Computed values

Zn3Fe2SiS8(101) surface in P-4, tetragonal was studied in DFT-r2SCAN, where its surface energy γ equals 0.64 J m-2.
Ca4Cd2As2Se3(01-14) surface in P-3m1, trigonal was studied in r2SCAN+rVV10, where its surface energy γ equals 0.69 J m-2.
Within DFT-PBEsol, Tl3Cd2I7(010) surface in Pbam, orthorhombic (film thickness 22.1 Å) is found to have a surface energy γ of 0.10 J m-2.
In5N2PAs2(11-20) surface in R3m, rhombohedral (film thickness 3.9 Å) was studied in DFT-r2SCAN, where its surface energy γ equals 0.38 J m-2.